compound & symmetry & functional & states at the Fermi level per eV per atom of its element (Tb 5d) & states at the Fermi level per eV per atom of its element (Pt 5d) & states at the Fermi level per eV per atom of its element (Ge 4s) & states at the Fermi level per eV per atom of its element (Ge 4p) \\
\hline
Tb2Pt9Ge3 & C2/c & DFT (r2SCAN) & 0.27 & 0.28 & 0.067 & 0.28 \\